Computed values

MnSe2 (space group Cmce) by r2SCAN+rVV10 -> plasma frequency 2.02 eV, rms Fermi velocity 3.57 ×10⁵ m/s, resistivity times mean free path 45.4 ×10⁻¹⁶ Ω m², lowest plasma frequency 1.84 eV, highest plasma frequency 2.23 eV, resistivity times mean free path along best axis 37.4 ×10⁻¹⁶ Ω m²
Zr2AuAl (space group I4/mmm) by LAK -> volume 20.0 Å³ per atom
K3EuV2O8 (space group P21/m) by DFT (r2SCAN) -> density 3.79 g/cm³, energy above competing phases -39 meV/atom, cohesive energy 5.31 eV/atom
Ca2CuGa2 (space group C2/m) by DFT (r2SCAN) -> plasma frequency 3.06 eV, rms Fermi velocity 4.02 ×10⁵ m/s, resistivity times mean free path 22.9 ×10⁻¹⁶ Ω m², lowest plasma frequency 2.16 eV, highest plasma frequency 3.96 eV, resistivity times mean free path along best axis 14.4 ×10⁻¹⁶ Ω m²